Calculated properties

formula  symmetry  case  functional  remark  result
C10H4CuN5O2  P-1  -  r2SCAN+rVV10  -  mean Bader basin volume (Cu) 12.6 Å³; mean Bader basin volume (C) 8.8 Å³; mean Bader basin volume (O) 17.7 Å³; mean Bader basin volume (N) 18.0 Å³; mean Bader basin volume (H) 4.8 Å³
Ba2 F5 O8 Si2 Y3  Pba2  -  DFT-r2SCAN  signs depend on the cell's orientation  ions' part of the Pockels coefficient (r42) 0.65 pm/V; ions' part of the Pockels coefficient (r23) 0.53 pm/V; ions' part of the Pockels coefficient (r33) 0.92 pm/V; ions' part of the Pockels coefficient (r51) -0.12 pm/V; ions' part of the Pockels coefficient (r13) -0.04 pm/V
YBiTe3  R3m  (11-20) surface  r2SCAN+D4  -  surface energy 0.65 J/m²
Cs2 Pa1 Pu1 S4  P2/m  -  r2SCAN+rVV10  -  net moment 0.88 μB per atom
La2 Pt1 Se1  P6_3/mmc  -  r2SCAN+rVV10  -  unscreened plasma energy of free electrons 1.53 eV; least unscreened plasma energy over polarisations 0.77 eV; lowest plasmon 9.88 eV; sunlight absorbed by an opaque piece 59 %; daylight through a 10 nm film 63 %; width of hyperbolic range 0.00 eV
Cu2 In1 Mg3  P4/mmm  -  HSE12  doubtful: this method may have relaxed the cell to another structure than the given one  lowest optical phonon at the zone centre (negative if imaginary) 67.46 cm⁻¹
As2 Gd1 O2 Tb1 Zn2  P4mm  -  DFT-r2SCAN  -  nearest neighbours (Tb–O) 2.26 Å; nearest neighbours (Gd–O) 2.28 Å; nearest neighbours (Zn–As) 2.54 Å
Nb2AuC  R3m  (11-20) surface, 9.4 Å film  DFT-HSE06  -  calculated band gap 0.00 eV